HSE06 + SOC predicts that p-type transport in Sc$_2$SnTe$_4$ in C2/m has a highest power factor over relaxation time (300 K) of 2.8 ×10¹⁰ W/(m K² s), a highest power factor over relaxation time (600 K) of 9.0 ×10¹⁰ W/(m K² s) and a highest power factor over relaxation time (900 K) of 17 ×10¹⁰ W/(m K² s).
HSE06 + SOC predicts that p-type transport in Sr$_5$CaTe$_6$ in C2/m has a highest power factor over relaxation time (300 K) of 5.4 ×10¹⁰ W/(m K² s), a highest power factor over relaxation time (600 K) of 14 ×10¹⁰ W/(m K² s) and a highest power factor over relaxation time (900 K) of 25 ×10¹⁰ W/(m K² s).
HSE06 + SOC predicts that p-type transport in BaZn$_2$O$_3$ in Immm has a highest power factor over relaxation time (300 K) of 17 ×10¹⁰ W/(m K² s), a highest power factor over relaxation time (600 K) of 34 ×10¹⁰ W/(m K² s) and a highest power factor over relaxation time (900 K) of 55 ×10¹⁰ W/(m K² s).
HSE06 + SOC gives p-type transport in BaAg$_2$GeSeS$_3$ in Cm a highest power factor over relaxation time (with a coefficient of at least 100 microvolt per K, 300 K) of 3.0 ×10¹⁰ W/(m K² s), a highest power factor over relaxation time (with a coefficient of at least 100 microvolt per K, 600 K) of 8.4 ×10¹⁰ W/(m K² s) and a highest power factor over relaxation time (with a coefficient of at least 100 microvolt per K, 900 K) of 18 ×10¹⁰ W/(m K² s).
HSE06 + SOC gives holes in CaPb3 in Pm-3m a highest power factor over relaxation time (300 K) of 0.27 ×10¹⁰ W/(m K² s), a highest power factor over relaxation time (600 K) of 2.4 ×10¹⁰ W/(m K² s) and a highest power factor over relaxation time (900 K) of 3.1 ×10¹⁰ W/(m K² s).
HSE06 + SOC gives p-type transport in Pt$_5$InAs in P4/mmm a highest power factor over relaxation time (300 K) of 0.13 ×10¹⁰ W/(m K² s), a highest power factor over relaxation time (600 K) of 0.49 ×10¹⁰ W/(m K² s) and a highest power factor over relaxation time (900 K) of 0.79 ×10¹⁰ W/(m K² s).
r²SCAN + SOC gives electrons in Ta2Ni3S8 in Pbam (remark: The undoped crystal's own electrons and holes change the coefficient by 10 μV/K or more up to 10¹⁸ per cm³ at 600 K and up to 10¹⁹ at 900 K, and the second set's often at heavier doping and lower temperature too. Those values hang on the gap, and on giving electrons and holes the same relaxation time. r2SCAN usually makes a gap too narrow) a highest power factor over relaxation time (300 K) of 17 ×10¹⁰ W/(m K² s), a highest power factor over relaxation time (600 K) of 35 ×10¹⁰ W/(m K² s) and a highest power factor over relaxation time (900 K) of 46 ×10¹⁰ W/(m K² s).
r²SCAN+U + SOC predicts that p-type transport in Zn$_2$Ni$_3$O$_8$ in C2/m (remark: The undoped crystal's own electrons and holes change the coefficient by 10 μV/K or more up to 10¹⁹ per cm³ at 900 K, and the second set's often at heavier doping and lower temperature too. Those values hang on the gap, and on giving electrons and holes the same relaxation time. HSE06 gives these bands a gap of 2.32 eV) has a highest power factor over relaxation time (300 K) of 13 ×10¹⁰ W/(m K² s), a highest power factor over relaxation time (600 K) of 21 ×10¹⁰ W/(m K² s) and a highest power factor over relaxation time (900 K) of 24 ×10¹⁰ W/(m K² s).
HSE06 + SOC gives p-type transport in BaY$_2$O$_4$ in Pnma a highest power factor over relaxation time (300 K) of 9.8 ×10¹⁰ W/(m K² s) and a highest power factor over relaxation time (600 K) of 15 ×10¹⁰ W/(m K² s).
HSE06 + SOC gives p-type transport in Li$_2$Sr$_6$Cr$_2$ON$_8$ in P-1 a highest power factor over relaxation time (300 K) of 14 ×10¹⁰ W/(m K² s), a highest power factor over relaxation time (600 K) of 19 ×10¹⁰ W/(m K² s) and a highest power factor over relaxation time (900 K) of 22 ×10¹⁰ W/(m K² s).
HSE06 + SOC gives p-type transport in BaAu$_2$F$_{12}$ in P-4m2 a highest power factor over relaxation time (300 K) of 9.5 ×10¹⁰ W/(m K² s), a highest power factor over relaxation time (600 K) of 15 ×10¹⁰ W/(m K² s) and a highest power factor over relaxation time (900 K) of 15 ×10¹⁰ W/(m K² s).
r²SCAN + SOC predicts that conduction electrons in half-Heusler ScNiSb (remark: The undoped crystal's own electrons and holes change the coefficient by 10 μV/K or more up to 10¹⁸ per cm³ at 300 K, up to 10¹⁹ at 600 K and up to 10²⁰ at 900 K, and the second set's often at heavier doping and lower temperature too. Those values, of which some even have their sign reversed, hang on the gap, and on giving electrons and holes the same relaxation time. HSE06 gives these bands a gap of 0.35 eV) has a highest power factor over relaxation time (300 K) of 21 ×10¹⁰ W/(m K² s), a highest power factor over relaxation time (600 K) of 54 ×10¹⁰ W/(m K² s) and a highest power factor over relaxation time (900 K) of 91 ×10¹⁰ W/(m K² s).
r²SCAN + SOC predicts that p-type transport in Cu$_3$TaTe$_2$Se$_2$ in Cmm2 has a highest power factor over relaxation time (with a coefficient of at least 100 microvolt per K, 300 K) of 2.6 ×10¹⁰ W/(m K² s).
r²SCAN + SOC predicts that electrons in Ge2O3 in R-3 has a highest power factor over relaxation time (300 K) of 26 ×10¹⁰ W/(m K² s), a highest power factor over relaxation time (600 K) of 47 ×10¹⁰ W/(m K² s) and a highest power factor over relaxation time (900 K) of 62 ×10¹⁰ W/(m K² s).
HSE06 + SOC gives n-type carriers in tetragonal SrGaAlSe4 (strontium gallium aluminum selenide) in P4/nbm a highest power factor over relaxation time (300 K) of 3.5 ×10¹⁰ W/(m K² s), a highest power factor over relaxation time (600 K) of 14 ×10¹⁰ W/(m K² s) and a highest power factor over relaxation time (900 K) of 26 ×10¹⁰ W/(m K² s).
r²SCAN + SOC gives conduction electrons in Li$_4$Sr$_3$Si$_2$N$_6$ in C2/m a highest power factor over relaxation time (300 K) of 7.0 ×10¹⁰ W/(m K² s), a highest power factor over relaxation time (600 K) of 17 ×10¹⁰ W/(m K² s) and a highest power factor over relaxation time (900 K) of 30 ×10¹⁰ W/(m K² s).